Computed values

According to DFT (r2SCAN), a small electron polaron in Mg3Al2Si3O12 (Ia-3d) (remark: no self-trapped carrier was found) has a trapping energy of 0.00 eV. At the DFT (r2SCAN) level, YAgAu3 (P21/m) shows an absorption of a small sphere in water (400 to 700 nm) of 24 μm²/μm³ and an absorption of a small sphere in water (700 to 1350 nm) of 4.8 μm²/μm³. At the DFT (r2SCAN) level, In5N2Sb3 (Immm) (remark: doubtful: the cells may differ in a second way, such as a distortion that only some of them made, so their differences needn't come from the stated change) shows a volume of 23.1 Å³/atom. According to DFT (r2SCAN), tetragonal SiS2 (I-42d) has a bulk over shear modulus of 1.37, a longitudinal sound speed of 5.09 km/s, a transverse sound speed of 3.09 km/s, a mean sound speed of 3.42 km/s, a Debye temperature of 361 K and a minimum lattice thermal conductivity of 0.79 W/(m K). According to DFT (r2SCAN), Sr2AuO2F (R-3m) has a mean electron effective mass of 0.73 m_e. According to r2SCAN with HSE06 band edges, O at the As position (OAs) in BeSnAsP (I212121) has a transition level above valence band (+1/0) of 0.17 eV, a transition level below conduction band (+1/0) of 1.21 eV, a transition level above valence band (0/-1) of 0.23 eV, a transition level below conduction band (0/-1) of 1.15 eV, a transition level above valence band (-1/-2) of 1.21 eV and a transition level below conduction band (-1/-2) of 0.17 eV. According to r2SCAN+rVV10, HfSnBr6 (P-31c) has a formation energy of -1.30 eV/atom. At the r2SCAN+rVV10 level, K2USnSe4 (P2/m) shows a band centre from the valence band top (filled shells, Sn 5s) of -5.42 eV, an electrons per atom (filled shells, Sn 5p) of 1.7, an electrons per atom (filled shells, Se 4p) of 4.7 and a band centre from the valence band top (filled shells, Se 4p) of -2.54 eV.